First-principles data

| crystal | space group | functional | remark | result |
|---|---|---|---|---|
| Sr4OI6 | No. 186 | r2SCAN+rVV10 and r2SCAN | signs depend on the cell's orientation | piezoelectric charge coefficient d15 -2.4 pC/N; piezoelectric charge coefficient d31 0.6 pC/N; piezoelectric charge coefficient d33 -2.2 pC/N |
| CaLaMgTaO6 | Pc | r2SCAN meta-GGA | signs depend on the cell's orientation | piezoelectric charge coefficient d31 -0.1 pC/N; piezoelectric charge coefficient d32 0.6 pC/N; piezoelectric charge coefficient d33 -1.0 pC/N; piezoelectric charge coefficient d35 1.7 pC/N |